Calculated properties

DFT (r2SCAN) predicts that cesium pertechnetate (No. 62) has a highest phonon frequency of 969 cm-1, a highest longitudinal phonon frequency at gamma of 968 cm-1, a mean phonon frequency of 336 cm-1, a Debye temperature of the mean phonon frequency of 644 K, a widest phonon gap of 542 cm-1 and a zero point energy of 62.4 meV/atom.
DFT (r2SCAN) predicts that KAu(NO$_{3}$)$_{4}$ (No. 14) has a highest phonon frequency of 1618 cm-1, a highest longitudinal phonon frequency at gamma of 1618 cm-1, a mean phonon frequency of 538 cm-1, a Debye temperature of the mean phonon frequency of 1032 K, a widest phonon gap of 322 cm-1 and a zero point energy of 100.0 meV/atom.
DFT (r2SCAN) predicts that YRhO$_{3}$ (No. 62) has a highest phonon frequency of 655 cm-1, a highest longitudinal phonon frequency at gamma of 655 cm-1, a mean phonon frequency of 352 cm-1, a Debye temperature of the mean phonon frequency of 674 K, a widest phonon gap of 0 cm-1 and a zero point energy of 65.4 meV/atom.
r²SCAN+rVV10 predicts that In2GaF5 (C2/c) has a highest phonon frequency of 594 cm-1, a highest longitudinal phonon frequency at gamma of 593 cm-1, a mean phonon frequency of 220 cm-1, a Debye temperature of the mean phonon frequency of 422 K, a widest phonon gap of 27 cm-1 and a zero point energy of 40.9 meV/atom.
DFT (r2SCAN) predicts that CrVO4-type thallium(III) phosphate has a highest phonon frequency of 1139 cm-1, a highest longitudinal phonon frequency at gamma of 1139 cm-1, a mean phonon frequency of 445 cm-1, a Debye temperature of the mean phonon frequency of 854 K, a widest phonon gap of 241 cm-1 and a zero point energy of 82.8 meV/atom.
DFT (r2SCAN) predicts that NaLa2RuO6 (P21/c) has a highest phonon frequency of 678 cm-1, a mean phonon frequency of 311 cm-1, a Debye temperature of the mean phonon frequency of 597 K, a widest phonon gap of 24 cm-1, a zero point energy of 57.9 meV/atom and an isochoric specific heat at 298 K of 0.405 J/(g K).
DFT (r2SCAN) predicts that CsC$_{10}$ (No. 204) has a highest phonon frequency of 1512 cm-1.
r²SCAN+rVV10 predicts that C$_{16}$H$_{24}$AgKN$_{4}$O$_{12}$ (No. 87) has a highest phonon frequency of 3587 cm-1, a highest longitudinal phonon frequency at gamma of 3587 cm-1, a mean phonon frequency of 1078 cm-1, a Debye temperature of the mean phonon frequency of 2068 K, a widest phonon gap of 1262 cm-1 and a zero point energy of 200.5 meV/atom.